Calculated properties

compound, symmetry, method, result
Gd6BCl12, R-3, r2SCAN+rVV10, "unit-cell volume (hexagonal axes, 57 atoms) 1538 Å³; volume per atom 26.99 Å³"
Zn3Hg5Se4Te4, Cm, Stillinger-Weber (force field), unit-cell volume 917.1 Å³; number of atoms in the cell 32; volume per atom 28.66 Å³
Pd3Zn3Al, R-3m, DFT-r2SCAN, "unit-cell volume (hexagonal axes, 21 atoms) 322.8 Å³; volume per atom 15.37 Å³"
LaZrPd2Ge2, P-3m1, vdW-DF2, unit-cell volume (Z = 1) 132.2 Å³; volume per atom 22.04 Å³